## Ca2Fe2N3 (C2/m)
r2SCAN, quasi-harmonic to first order, at constant pressure, with the electrons' part, if any results
heat capacity at constant pressure at 300 K (r2SCAN): 143.5 J/(mol K)

## YCoNi (Imma)
r2SCAN, quasi-harmonic to first order, at constant pressure, with the electrons' part, if any results
heat capacity at constant pressure at 300 K (r2SCAN): 74.1 J/(mol K)

## CuAg8 (I4/mmm)
r2SCAN, quasi-harmonic to first order, at constant pressure, with the electrons' part, if any results
heat capacity at constant pressure at 300 K (r2SCAN): 230.4 J/(mol K)

## Zr2NbAl (Cmcm)
r2SCAN, quasi-harmonic to first order, at constant pressure, with the electrons' part, if any results
heat capacity at constant pressure at 300 K (r2SCAN): 97.2 J/(mol K)

## Bi3Sb (R3m)
r2SCAN+rVV10, quasi-harmonic to first order, at constant pressure, with the electrons' part, if any results
heat capacity at constant pressure at 300 K (r2SCAN): 99.6 J/(mol K)

## EuGaSn (P6_3/mmc)
r2SCAN, quasi-harmonic to first order, at constant pressure, with the electrons' part, if any results
heat capacity at constant pressure at 300 K (r2SCAN): 74.7 J/(mol K)

## Ag2GeS3 (P2_1/c)
r2SCAN, quasi-harmonic to first order, at constant pressure, with the electrons' part, if any results
heat capacity at constant pressure at 300 K (r2SCAN): 141.6 J/(mol K)

## Sc16RuGa6Al9 (Fm-3m)
r2SCAN, quasi-harmonic to first order, at constant pressure, with the electrons' part, if any results
heat capacity at constant pressure at 300 K (r2SCAN): 758 J/(mol K)

## AlNbO3 (C2/m)
r2SCAN, quasi-harmonic to first order, at constant pressure, with the electrons' part, if any results
heat capacity at constant pressure at 300 K (r2SCAN): 87.0 J/(mol K)

## CaSi2O5 (P-1)
r2SCAN, quasi-harmonic to first order, at constant pressure, with the electrons' part, if any results
heat capacity at constant pressure at 300 K (r2SCAN): 128.8 J/(mol K)

## ErIrGe2 (Immm)
r2SCAN, quasi-harmonic to first order, at constant pressure, with the electrons' part, if any results
heat capacity at constant pressure at 300 K (r2SCAN): 97.2 J/(mol K)

## SbICl2 (Pnma)
r2SCAN+rVV10, quasi-harmonic to first order, at constant pressure, with the electrons' part, if any results
heat capacity at constant pressure at 300 K (r2SCAN): 101.2 J/(mol K)

## Mg2NbN3 (Cc)
r2SCAN, quasi-harmonic to first order, at constant pressure, with the electrons' part, if any results
heat capacity at constant pressure at 300 K (r2SCAN): 111.0 J/(mol K)

## Nd2Cu3Zn3Ge3 (P-62m)
r2SCAN, quasi-harmonic to first order, at constant pressure, with the electrons' part, if any results
heat capacity at constant pressure at 300 K (r2SCAN): 274 J/(mol K)

## ZrTaSiBO8 (I-4m2)
r2SCAN, quasi-harmonic to first order, at constant pressure, with the electrons' part, if any results
heat capacity at constant pressure at 300 K (r2SCAN): 194 J/(mol K)

## Li26AgBi9 (P6_3/mcm)
r2SCAN+rVV10, quasi-harmonic to first order, at constant pressure, with the electrons' part, if any results
heat capacity at constant pressure at 300 K (r2SCAN): 824 J/(mol K)